Calculated properties

formula & space group & case & method & remark & result \\
\hline
Sc3ZrN4 & Cmmm & - & r2SCAN & - & unscreened intraband plasma energy 5.07 eV; smallest principal Drude plasma energy ħω_p 4.96 eV; lowest plasmon excitation energy 1.81 eV; interband transition threshold 0.68 eV; photon-energy span of the clear window above the plasmon 0.81 eV; solar absorptance of an opaque sample 48 % \\
MgSbO(PO$_4$) & #15 & - & r²SCAN+U+rVV10 & - & cell volume per atom 11.9 Å³ per atom \\
zinc blende Ge$_{0.5}$Si$_{0.5}$ & #216 & $\mathrm{Pd_{Ge}}$ defect & r²SCAN with HSE06 band edges & further charges may be stable & number of unpaired electrons per defect of charge 0 0.00; number of unpaired electrons per defect of charge -1 1; number of unpaired electrons per defect of charge -2 0.00 \\
Mg$_3$ZrAg$_4$ & #123 & - & r2SCAN & - & resistivity–mean free path product along the worst axis 16.0 ×10⁻¹⁶ Ω m²; current spin polarization -8 % \\
ordered Ga$_{0.5}$Al$_{0.5}$VO$_3$ & #146 & - & r²SCAN+U & - & ab-plane hole mass 6.7 m₀; m$_h$* (∥ c) 7.6 m₀ \\
ordered Hf$_{0.125}$Zr$_{0.875}$ & #71 & - & r2SCAN & - & ΔE$_f$ 0.01 eV/atom \\
TiTa$_5$Mn$_4$ & #123 & - & r2SCAN & - & density of states at the Fermi level with spin-orbit coupling 0.40 per eV per atom; binding energy per atom relative to free atoms (SOC included) 5.61 eV/atom \\
Ag$_2$HgSiS$_4$ & #121 & $\mathrm{v_{Hg}}$ defect & HSE06 & further charges may be stable & transition level ε(2+/0) measured from the VBM 0.21 eV; transition level ε(2+/0) measured down from the CBM 1.32 eV; transition level ε(0/2−) measured from the VBM 0.41 eV; transition level ε(0/2−) measured down from the CBM 1.12 eV \\
Pd$_8$ZnAs$_2$ & #8 & - & r2SCAN & - & occupation n_4d per Pd atom 9.3; palladium 4d band centre (filled states only, Fermi level at zero) -2.84 eV; occupation n_3d per Zn atom 10; zinc 3d band centre (filled states only, Fermi level at zero) -7.00 eV; occupation n_4s per As atom 1.6; arsenic 4s band centre (filled states only, Fermi level at zero) -12.08 eV \\
AgCrGeS$_3$ & #63 & - & r2SCAN & - & 11 component of the elastic stiffness tensor in Voigt notation 113 GPa; 12 component of the elastic stiffness tensor in Voigt notation 30.7 GPa; 13 component of the elastic stiffness tensor in Voigt notation 29.2 GPa; 22 component of the elastic stiffness tensor in Voigt notation 57.8 GPa; 23 component of the elastic stiffness tensor in Voigt notation 58.0 GPa; 33 component of the elastic stiffness tensor in Voigt notation 157 GPa \\
Zr2Fe2Ga & P4/mbm & - & r2SCAN & - & absorption cross section per unit volume of a small sphere in water from 400 to 700 nm 13 μm²/μm³; absorption cross section per unit volume of a small sphere in water from 700 to 1350 nm 4.8 μm²/μm³ \\
CaPtGe & Pnma & anion: Ge & r2SCAN & - & hydrolysis energy (forming GeH$_4$) -1.54 eV per H₂O \\
ZrCu$_7$In$_5$ & #44 & - & r2SCAN & - & reflectance trough wavelength 510 nm; minimum reflectance of the dip 52 % \\
C$_{12}$H$_{10}$Cl$_2$NNaO$_5$ & #2 & - & r²SCAN+rVV10 & - & shear elastic modulus 7.4 GPa; E 19.7 GPa; transverse contraction ratio 0.33; ρ$_{calc}$ 1.77 g/cm³; bulk modulus −V(∂P/∂V) 15.5 GPa; universal elastic anisotropy index 6.0 \\
MnCrO$_3$ & #2 & at a temperature of 600 K & r²SCAN+U & - & Λ$_{median}$ of heat-carrying phonons 27 nm; median group velocity of heat-carrying phonons 4.0 km/s; median relaxation time τ of the heat carriers 5.8 ps \\
BiAsSe$_3$ & #160 & - & r²SCAN+rVV10 & - & calculated minimum direct energy gap 0.58 eV; calculated electronic band gap E$_g$ with SOC included 0.31 eV \\
CrCo$_3$ & #139 & - & r2SCAN & - & ⟨μ$_{spin}$(Cr)⟩ including induced moments 2.99 μB \\
LaNiGa$_2$Al$_4$ & #123 & - & r2SCAN & - & reflectance trough wavelength 620 nm; minimum reflectance of the dip 51 % \\
CaB$_2$O$_4$ & #173 & - & LDA & - & calculated bandgap 5.90 eV \\
lead titanate (100) [Pm-3m] with a sodium chloride (100) [Fm-3m] overlayer & - & - & r²SCAN+rVV10 & - & separation work 1.06 J/m^2; shortest film–substrate distance 2.53 Å; interface dipole potential step ΔV 0.361 eV \\
4H-SiC & #186 & ($\mathrm{Cl_{C}}$ + $\mathrm{Sc_{Si}}$) complex & HSE06 & - & binding energy E$_b$ (Fermi level at the valence band maximum, energy cost of separating the pair) 1.78 eV; binding energy E$_b$ (Fermi level in the middle of the gap, energy cost of separating the pair) 2.25 eV; binding energy E$_b$ (Fermi level at the conduction band minimum, energy cost of separating the pair) 0.74 eV; binding energy E$_b$ (neutral pair from neutral constituents, energy cost of separating the pair) 3.44 eV \\
MnAl$_2$Br$_2$Cl$_6$ & #12 & - & r²SCAN+U+rVV10 & - & absolute value of eQV_zz/h at the aluminum nucleus 6.56 MHz; highest nuclear quadrupole resonance frequency of aluminum 1.93 MHz; electric field gradient (EFG) V$_{zz}$ at bromine nuclei 28.0 ×10²¹ V/m²; (V$_{xx}$ − V$_{yy}$)/V$_{zz}$ at the Br site 0.47; absolute value of eQV_zz/h at the bromine nucleus 209 MHz; highest nuclear quadrupole resonance frequency of bromine 108 MHz \\
La$_5$Ag$_2$ & #15 & - & r2SCAN & - & La-5d N(E$_F$) per eV per La atom 1.00; La-4f N(E$_F$) per eV per La atom 0.11; Ag-4d N(E$_F$) per eV per Ag atom 0.056 \\
Pa$_7$Tl & #225 & - & r2SCAN & - & mean Bader basin volume V$_{Bader}$ of Pa 24.7 Å^3; mean Bader basin volume V$_{Bader}$ of Tl 24.5 Å^3 \\
Na2PdI6 (sodium palladium iodide) & R-3 & - & r²SCAN-L & doubtful: it includes the strain energy of another functional's geometry & ΔE$_f$ -0.86 eV/atom \\
La2Os2Cl & P63/mmc & - & r²SCAN+rVV10 & - & density of states at the Fermi level 0.60 per eV per atom \\
Sr$_5$Mn$_5$O$_{13}$ & #83 & - & r²SCAN+U & - & shear elastic modulus 86.5 GPa; E 213 GPa; transverse contraction ratio 0.23; ρ$_{calc}$ 5.40 g/cm³; bulk modulus −V(∂P/∂V) 133 GPa; universal elastic anisotropy index 0.14 \\
Na2LiUBr6 & P21/c & - & r²SCAN+U & - & occupation n_6d per U atom 1.7; occupation n_5f per U atom 3.2; centroid of the occupied U 5f PDOS (E$_{VBM}$ = 0) -0.11 eV; occupation n_4p per Br atom 5.5; centroid of the occupied Br 4p PDOS (E$_{VBM}$ = 0) -3.38 eV \\
ordered Sr$_{0.5}$Ca$_{1.5}$Si & #26 & - & HSE06 + spin-orbit coupling & - & undoped a-axis Seebeck coefficient at 600 K -683 uV/K; undoped a-axis Seebeck coefficient at 900 K -465 uV/K; Seebeck coefficient along b at zero doping and T = 600 K -500 uV/K; Seebeck coefficient along b at zero doping and T = 900 K -417 uV/K; Seebeck tensor component S$_{cc}$ at 600 K without doping 384 uV/K; Seebeck tensor component S$_{cc}$ at 900 K without doping 171 uV/K \\
Te$_2$O$_5$ & #4 & holes & r²SCAN + spin-orbit coupling & - & thermoelectric power (TEP) at 900 K with doping of 1e+18 per cubic centimetre 791 uV/K; thermoelectric power (TEP) at 900 K with doping of 1e+19 per cubic centimetre 592 uV/K; thermoelectric power (TEP) at 900 K with doping of 1e+20 per cubic centimetre 394 uV/K; thermoelectric power (TEP) at 900 K with doping of 1e+21 per cubic centimetre 196 uV/K \\
YRh$_3$As$_2$ & #12 & - & r2SCAN & - & ΔE$_f$ -0.94 eV/atom \\
Mg$_{14}$CoAlO$_{16}$ & #123 & - & r²SCAN+U & - & electron effective mass 0.37 m₀ \\